Tl5Pb3Br12 (P-62m, No. 189) by r2SCAN+rVV10 (remark: metallic, and in good metals electrons carry most of the heat) => bulk over shear modulus 3.11, longitudinal sound speed 1.92 km/s, transverse sound speed 0.91 km/s, mean sound speed 1.02 km/s, Debye temperature 94 K, minimum lattice thermal conductivity 0.20 W/(m K)
HfTiSbP (P-6m2, No. 187) by r2SCAN (remark: metallic, and in good metals electrons carry most of the heat) => bulk over shear modulus 1.60, longitudinal sound speed 5.26 km/s, transverse sound speed 3.07 km/s, mean sound speed 3.40 km/s, Debye temperature 378 K, minimum lattice thermal conductivity 0.88 W/(m K)